Computed values

* Ga2PtIrCa in P4/nmm: r²SCAN shear modulus 31.1 GPa, Young's modulus E 86.0 GPa, Poisson's ratio 0.38, density ρ 10.2 g/cm³, inverse volume compressibility 122 GPa, universal anisotropy index (5G_V/GR + KV/KR − 6) 0.25
* InRh2Hf2 in P4/mbm: r²SCAN shear modulus 59.3 GPa, Young's modulus E 158 GPa, Poisson's ratio 0.34, density ρ 12.3 g/cm³, inverse volume compressibility 160 GPa, universal anisotropy index (5G_V/GR + KV/KR − 6) 0.08
* CoNdC2 in Cc: r²SCAN shear modulus 88.8 GPa, Young's modulus E 227 GPa, Poisson's ratio 0.28, density ρ 7.31 g/cm³, inverse volume compressibility 168 GPa, universal anisotropy index (5G_V/GR + KV/KR − 6) 0.22
* C4H6ClLiO6 in P-1: r²SCAN+rVV10 shear modulus 6.7 GPa, Young's modulus E 17.7 GPa, Poisson's ratio 0.31, density ρ 1.81 g/cm³, inverse volume compressibility 15.4 GPa, universal anisotropy index (5G_V/GR + KV/KR − 6) 2.8
* Cu2BaAs2 in I4/mmm: r²SCAN shear modulus 29.3 GPa, Young's modulus E 76.0 GPa, Poisson's ratio 0.30, density ρ 6.61 g/cm³, inverse volume compressibility 60.3 GPa
* ZnInCrS4 in Imma: r²SCAN shear modulus 39.9 GPa, Young's modulus E 104 GPa, Poisson's ratio 0.30, density ρ 4.34 g/cm³, inverse volume compressibility 85.0 GPa, universal anisotropy index (5G_V/GR + KV/KR − 6) 0.40
* In3Sr9N2 in P-3m1: r²SCAN shear modulus 22.9 GPa, Young's modulus E 54.6 GPa, Poisson's ratio 0.19, density ρ 4.19 g/cm³, inverse volume compressibility 29.4 GPa, universal anisotropy index (5G_V/GR + KV/KR − 6) 0.15
* Ir2BaGe2 in I4/mmm: r²SCAN shear modulus 50.1 GPa, Young's modulus E 124 GPa, Poisson's ratio 0.23, density ρ 10.4 g/cm³, inverse volume compressibility 66.4 GPa, universal anisotropy index (5G_V/GR + KV/KR − 6) 1.4
* Ti3Ni2Zn3 in P4/mmm: r²SCAN shear modulus 55 GPa, Young's modulus E 144 GPa
* Hg2SrF8 in I422: r²SCAN shear modulus 11 GPa, Young's modulus E 30 GPa
* C4H5AgN4S2 in P-1: r²SCAN+rVV10 shear modulus 4.8 GPa, Young's modulus E 12.8 GPa, Poisson's ratio 0.34, density ρ 2.39 g/cm³, inverse volume compressibility 13.0 GPa, universal anisotropy index (5G_V/GR + KV/KR − 6) 13
* Ru5W in P-62m: r²SCAN shear modulus 197 GPa, Young's modulus E 494 GPa, Poisson's ratio 0.25, density ρ 13.7 g/cm³, inverse volume compressibility 336 GPa, universal anisotropy index (5G_V/GR + KV/KR − 6) 0.04
* Mn2Li2Si2O7 in Ama2: r²SCAN+U shear modulus 51 GPa, Young's modulus E 132 GPa
* MnV3Ta2 in R-3m: r²SCAN shear modulus 99.7 GPa, Young's modulus E 261 GPa, Poisson's ratio 0.31, density ρ 10.9 g/cm³, inverse volume compressibility 228 GPa, universal anisotropy index (5G_V/GR + KV/KR − 6) 0.07
* C11H14ClN3O2S in P-1: r²SCAN+rVV10 shear modulus 5.8 GPa, Young's modulus E 15.1 GPa, Poisson's ratio 0.31, density ρ 1.55 g/cm³, inverse volume compressibility 12.2 GPa, universal anisotropy index (5G_V/GR + KV/KR − 6) 3.9
* Ag3PdSr4 in Pmm2: r²SCAN shear modulus 16.2 GPa, Young's modulus E 41.7 GPa, Poisson's ratio 0.29, density ρ 5.31 g/cm³, inverse volume compressibility 32.7 GPa, universal anisotropy index (5G_V/GR + KV/KR − 6) 0.24